Computed values

lanthanum gold oxide (LaAuO) (P4/nmm); r2SCAN; electronic permittivity: 12.4; ionic permittivity: 11.8; refractive index: 3.52; birefringence: 1.078; reflectance below the gap: 0.311; electronic polarisability: 11.7 Å³ per formula unit
strontium lanthanum chromium oxide (SrLa2Cr2O7) (I4/mmm); HSE06; electronic permittivity: 4.60; refractive index: 2.15; birefringence: 0.037; reflectance below the gap: 0.133; electronic polarisability: 19.9 Å³ per formula unit